In5Al (I4/mcm, no. 140) by r2SCAN => interband ε2 (0.5 eV) 165, interband ε2 (0.75 eV) 119, interband ε2 (1 eV) 85, interband ε2 (1.25 eV) 60, interband ε2 (1.5 eV) 40, interband ε2 (2 eV) 20
Ca2IrPd3Ge4 (P-4m2, no. 115) by r2SCAN => interband ε2 (0.5 eV) 44, interband ε2 (0.75 eV) 50, interband ε2 (1 eV) 34, interband ε2 (1.25 eV) 32, interband ε2 (1.5 eV) 22, interband ε2 (2 eV) 16
V7Ru (Im-3m) by r2SCAN => interband ε2 (0.5 eV) 70, interband ε2 (0.75 eV) 39, interband ε2 (1 eV) 29, interband ε2 (1.25 eV) 25, interband ε2 (1.5 eV) 29, interband ε2 (2 eV) 30
Ca5PtAg4 (P4/mmm) by r2SCAN => interband ε2 (3 eV) 4.0, interband ε2 (5 eV) 3.4